With r2SCAN+rVV10, we obtain for C$_4$H$_{22}$Cl$_3$O$_{10}$Pr (P$\bar{1}$) (remark: 4f levels left out) a band gap pressure coefficient of 84.4 meV/GPa, a calculated band-gap deformation potential dE_g/d ln V of -2.24 eV, a calculated V(∂E$_g$^dir/∂V) of -2.53 eV and a bulk modulus (K) of 26.6 GPa. With r2SCAN+U, we obtain for CaYMo$_2$O$_8$ (I$\bar{4}$) a band gap pressure coefficient of -4.3 meV/GPa, a calculated band-gap deformation potential dE_g/d ln V of 0.46 eV, a calculated V(∂E$_g$^dir/∂V) of 0.70 eV, a logarithmic volume derivative of the magnetic moment of 0.05 and a bulk modulus (K) of 108 GPa. With r2SCAN, we obtain for Ba$_8$Bi$_4$O$_{17}$ (Cm) a band gap pressure coefficient of -18.6 meV/GPa, a calculated band-gap deformation potential dE_g/d ln V of 1.34 eV, a calculated V(∂E$_g$^dir/∂V) of 1.34 eV and a bulk modulus (K) of 72.1 GPa. With r2SCAN, we obtain for MgRuNbO$_6$ (P4$_2$nm) a band gap pressure coefficient of -5.8 meV/GPa, a calculated band-gap deformation potential dE_g/d ln V of 1.09 eV, a calculated V(∂E$_g$^dir/∂V) of 0.52 eV, a logarithmic volume derivative of the magnetic moment of 0.12 and a bulk modulus (K) of 188 GPa. With r2SCAN, we obtain for Ba$_2$P$_2$O$_7$ (dibarium diphosphate) (Amm2) a band gap pressure coefficient of 25.9 meV/GPa, a calculated band-gap deformation potential dE_g/d ln V of -1.26 eV, a calculated V(∂E$_g$^dir/∂V) of -1.26 eV and a bulk modulus (K) of 48.4 GPa. Calculations on CoMn$_2$TiO$_6$ (R3) with r2SCAN+U yield a band gap pressure coefficient of -7.4 meV/GPa, a calculated band-gap deformation potential dE_g/d ln V of 1.38 eV, a calculated V(∂E$_g$^dir/∂V) of 1.83 eV, a logarithmic volume derivative of the magnetic moment of 0.22 and a bulk modulus (K) of 185 GPa. With r2SCAN, we obtain for BaSrZnN$_2$ (I4mm) a band gap pressure coefficient of -30.2 meV/GPa, a calculated band-gap deformation potential dE_g/d ln V of 1.89 eV and a bulk modulus (K) of 62.4 GPa. With r2SCAN, we obtain for CaAg(CO$_3$)$_2$ (C2/c) a band gap pressure coefficient of 4.9 meV/GPa, a calculated band-gap deformation potential dE_g/d ln V of -0.34 eV, a calculated V(∂E$_g$^dir/∂V) of -0.34 eV, a logarithmic volume derivative of the magnetic moment of 0.66 and a bulk modulus (K) of 69.0 GPa. Calculations on CsEr$_6$CI$_{12}$ (R$\bar{3}$) with r2SCAN+rVV10 (remark: 4f levels left out; 4f moments left out) yield a band gap pressure coefficient of -42.6 meV/GPa, a calculated band-gap deformation potential dE_g/d ln V of 0.98 eV, a calculated V(∂E$_g$^dir/∂V) of 0.92 eV, a logarithmic volume derivative of the magnetic moment of 0.43 and a bulk modulus (K) of 22.9 GPa. With r2SCAN+U, we obtain for TiV$_3$O$_8$ (Cc) a band gap pressure coefficient of -30.7 meV/GPa, a calculated band-gap deformation potential dE_g/d ln V of 5.16 eV, a calculated V(∂E$_g$^dir/∂V) of 3.41 eV, a logarithmic volume derivative of the magnetic moment of 0.34 and a bulk modulus (K) of 168 GPa. Calculations on Cs$_3$AsO$_4$ (cesium orthoarsenate) (Pnma) with r2SCAN yield a band gap pressure coefficient of 132 meV/GPa, a calculated band-gap deformation potential dE_g/d ln V of -4.04 eV, a calculated V(∂E$_g$^dir/∂V) of -4.04 eV and a bulk modulus (K) of 30.6 GPa. Calculations on NbAlBa2S6 (R-3m) with r2SCAN yield a band gap pressure coefficient of -27.0 meV/GPa, a calculated band-gap deformation potential dE_g/d ln V of 1.65 eV, a calculated V(∂E$_g$^dir/∂V) of 1.65 eV and a bulk modulus (K) of 61.1 GPa.